First-principles data

B2NP [#115] | DFT (PBEsol) | Debye characteristic temperature from elastic data 1303 K
CdCu2STe3Ti [#8] | DFT (PBEsol) | Debye characteristic temperature from elastic data 170.7 K
ordered InAs0.5Sb0.5 [#25] | r2SCAN meta-GGA | Debye characteristic temperature from elastic data 222.3 K
Sr2In2O2Te3 [C2/m] | HSE06 hybrid DFT | Debye characteristic temperature from elastic data 205.5 K
Hg2S2Se2Ti [#42] | DFT (PBEsol) | Debye characteristic temperature from elastic data 148.2 K | orientationally averaged effective hole mass (harmonic average) 0.537 m₀
AgAlCuZn [#99] | DFT (PBEsol) | Debye characteristic temperature from elastic data 304.6 K
B3Nb2V2 [#12] | HSE06 hybrid DFT | Debye characteristic temperature from elastic data 682.7 K
Sc4FeSeS2 [P2/m] | DFT (PBEsol) | Debye characteristic temperature from elastic data 436.7 K
MoNa2O2Te2 [#15] | DFT (PBEsol) | Debye characteristic temperature from elastic data 132.3 K
CaZrP2 [R-3m] | DFT (PBEsol) | Debye characteristic temperature from elastic data 455.2 K
hafnium disilicide [#11] | DFT (PBEsol) | Debye characteristic temperature from elastic data 459.6 K
Ba3OS3SeSi [#160] | DFT (PBEsol) | Debye characteristic temperature from elastic data 224.0 K